Computed values

Within DFT-HSE06, MgMn6O12 (space group Cc, #9) is found to have a size of the largest magnetic moment inside any manganese atomic sphere of 3.25 Bohr magnetons.

CeVF6 (space group C2/m, #12) was studied in DFT-HSE06, where its size of the largest magnetic moment inside any vanadium atomic sphere equals 1.55 Bohr magnetons and its size of the largest magnetic moment inside any cerium atomic sphere equals 0.94 Bohr magnetons.

KMn(PO4)2 (space group P-1, #2) was studied in DFT-HSE06, where its size of the largest magnetic moment inside any manganese atomic sphere equals 2.61 Bohr magnetons and its size of the largest magnetic moment inside any oxygen atomic sphere equals 0.32 Bohr magnetons.

CsCaMn2Br8 (space group P-3, #147) was studied in DFT-HSE06, where its size of the largest magnetic moment inside any manganese atomic sphere equals 4.29 Bohr magnetons and its size of the largest magnetic moment inside any bromine atomic sphere equals 0.10 Bohr magnetons.

Within DFT-HSE06, BaCoRuO6 (space group P312, #149) is found to have a size of the largest magnetic moment inside any ruthenium atomic sphere of 0.61 Bohr magnetons.

Within DFT-HSE06, alpha-molybdenum(III) chloride is found to have a size of the largest magnetic moment inside any molybdenum atomic sphere of 2.08 Bohr magnetons.

Within DFT-HSE06, Sr3Pb3Cu3O8Cl (space group Pm, #6) is found to have a size of the largest magnetic moment inside any copper atomic sphere of 0.70 Bohr magnetons.

Mg14CoFeO16 (space group Pmmm) was studied in DFT-HSE06, where its size of the largest magnetic moment inside any iron atomic sphere equals 3.43 Bohr magnetons and its size of the largest magnetic moment inside any cobalt atomic sphere equals 2.58 Bohr magnetons.

Rb2NaCrF6 (space group Fm-3m, #225) was studied in DFT-HSE06, where its size of the largest magnetic moment inside any chromium atomic sphere equals 2.44 Bohr magnetons.

Within DFT-HSE06, AgCu2SiS4 (space group I-42m, #121) is found to have a size of the largest magnetic moment inside any copper atomic sphere of 0.17 Bohr magnetons.

Within DFT-HSE06, La2MgCrO6 (space group P-1, #2) is found to have a size of the largest magnetic moment inside any chromium atomic sphere of 1.66 Bohr magnetons.

Within DFT-HSE06, CsBiCo2Br8 (space group R-3, #148) is found to have a size of the largest magnetic moment inside any cobalt atomic sphere of 2.58 Bohr magnetons.

Pb2Mn(HF2)F8 (space group P-1, #2) was studied in DFT-HSE06, where its size of the largest magnetic moment inside any manganese atomic sphere equals 2.52 Bohr magnetons, its size of the largest magnetic moment inside any fluorine atomic sphere equals 0.17 Bohr magnetons and its size of the largest magnetic moment inside any lead atomic sphere equals 0.10 Bohr magnetons.

RbLiNbF6 (space group P-31c) was studied in DFT-HSE06, where its size of the largest magnetic moment inside any niobium atomic sphere equals 0.50 Bohr magnetons.

Within DFT-HSE06, AcFe2PaO8 (space group I-4m2, #119) is found to have a size of the largest magnetic moment inside any iron atomic sphere of 3.83 Bohr magnetons and a size of the largest magnetic moment inside any oxygen atomic sphere of 0.14 Bohr magnetons.

Within DFT-HSE06, Li4NiSeO6 (space group C2, #5) is found to have a size of the largest magnetic moment inside any nickel atomic sphere of 1.69 Bohr magnetons.

Cs2DyNp3O12 (space group R-3m, #166) was studied in DFT-HSE06 (remark: 4f moments left out), where its size of the largest magnetic moment inside any neptunium atomic sphere equals 0.64 Bohr magnetons.

Within DFT-HSE06, CaTa2F11 (space group Ibam, #72) is found to have a size of the largest magnetic moment inside any tantalum atomic sphere of 0.20 Bohr magnetons.

NiScTeO6 (space group P4_2nm, #102) was studied in DFT-HSE06, where its size of the largest magnetic moment inside any nickel atomic sphere equals 0.96 Bohr magnetons.

Within DFT-HSE06, BiCoPa2O8 (space group I-4, #82) is found to have a size of the largest magnetic moment inside any cobalt atomic sphere of 3.02 Bohr magnetons and a size of the largest magnetic moment inside any oxygen atomic sphere of 0.15 Bohr magnetons.

AcNiRhO6 (space group P312, #149) was studied in DFT-HSE06, where its size of the largest magnetic moment inside any rhodium atomic sphere equals 0.94 Bohr magnetons and its size of the largest magnetic moment inside any oxygen atomic sphere equals 0.13 Bohr magnetons.

Within DFT-HSE06, AgCuPO4 (space group P21/c) is found to have a size of the largest magnetic moment inside any copper atomic sphere of 0.78 Bohr magnetons.

Cu9O2(PO4)4(OH)2 (space group P-1, #2) was studied in DFT-HSE06, where its size of the largest magnetic moment inside any copper atomic sphere equals 0.77 Bohr magnetons and its size of the largest magnetic moment inside any oxygen atomic sphere equals 0.14 Bohr magnetons.

Rb2NiBr5 (space group I4mm, #107) was studied in DFT-HSE06, where its size of the largest magnetic moment inside any nickel atomic sphere equals 1.24 Bohr magnetons.

Within DFT-HSE06, La7AgMn8O24 (space group Pm-3m, #221) is found to have a size of the largest magnetic moment inside any manganese atomic sphere of 3.28 Bohr magnetons.

Sr4Ni3O9 (space group P321, #150) was studied in DFT-HSE06, where its size of the largest magnetic moment inside any nickel atomic sphere equals 1.71 Bohr magnetons.

Within DFT-HSE06, Rb2AgCrCl6 (space group Fm-3m, #225) is found to have a size of the largest magnetic moment inside any chromium atomic sphere of 2.79 Bohr magnetons.

Within DFT-HSE06, Na2BiMoF8 (space group P2/m, #10) is found to have a size of the largest magnetic moment inside any molybdenum atomic sphere of 1.74 Bohr magnetons.

NiIr2O6 (space group P4_2/mnm, #136) was studied in DFT-HSE06, where its size of the largest magnetic moment inside any nickel atomic sphere equals 1.67 Bohr magnetons and its size of the largest magnetic moment inside any iridium atomic sphere equals 0.72 Bohr magnetons.

Within DFT-HSE06, RbCu2MoBr8 (space group P-1, #2) is found to have a size of the largest magnetic moment inside any molybdenum atomic sphere of 2.24 Bohr magnetons and a size of the largest magnetic moment inside any copper atomic sphere of 0.56 Bohr magnetons.

Within DFT-HSE06, Na2MnPd2O6 (space group C2/m, #12) is found to have a size of the largest magnetic moment inside any manganese atomic sphere of 4.16 Bohr magnetons.

Within DFT-HSE06, FeV(PO4)2F2 (space group P-1, #2) is found to have a size of the largest magnetic moment inside any iron atomic sphere of 4.09 Bohr magnetons.